## Li2FeGeO4 (Pmn21)
r2SCAN+U results
volume of the conventional unit cell: 174.4 Å³
number of formula units Z: 2

## Ta3NbW2C3 (P3m1)
optB86b-vdW results
volume of the conventional unit cell: 120.5 Å³
number of formula units Z: 1
volume per atom: 13.38 Å³

## As2Se3 (#12)
rVV10 results
unit cell volume (20 atoms): 501.1 Å³
volume per atom: 25.06 Å³

## TiVMo2Pd2 (#74)
SevenNet-0 (machine-learned potential) results
volume of the conventional unit cell (Z = 4): 366.2 Å³
volume per atom: 15.26 Å³

## CaLa2Ag2Al7 (#160)
GGA-PBEsol results
cell volume V (hexagonal axes, 36 atoms): 736.2 Å³
volume per atom: 20.45 Å³

## KPt3(CN)7 (#40)
r²SCAN results
unit-cell volume: 1357 Å³
number of atoms in the cell: 72

## InGaN2 (#160)
GFN1-xTB (tight binding) results
unit cell volume (hexagonal axes): 179.2 Å³
number of formula units Z: 3

## Hf2CrMn3 (#166)
MACE-MPA-0 (machine-learned potential) results
cell volume V (hexagonal axes, 18 atoms): 262.4 Å³

## InGa2AlAs4 (#8)
GGA-PBE results
cell volume (16 atoms): 404.2 Å³

## MgYCo4 (#216)
r2SCAN+rVV10 results
conventional cell volume: 342.2 Å³
number of atoms in the cell: 24

## LuRh2 Laves phase
vdW-DF-cx results
conventional cell volume: 402.0 Å³
number of atoms in the cell: 24

## CrP4 (#15)
GGA-PBEsol results
unit cell volume: 289.4 Å³
number of formula units Z: 4